DFT results

HSE predicts that ScCaS₂ in P4/mmm, tetragonal has a calculated electronic band gap of 0.00 eV.